Simulation summary

r²SCAN+U gives tetragonal CrGaO6Te in No. 102 (gap: HSE06, wavelength: 589, thickness: 500) a computed Kane energy E_P of the lowest direct interband transition of 0.00 eV.

r²SCAN gives ZnSn3Nb2O9 in Cm (gap: HSE06, wavelength: 589, thickness: 500) a computed Kane energy E_P of the lowest direct interband transition of 0.25 eV.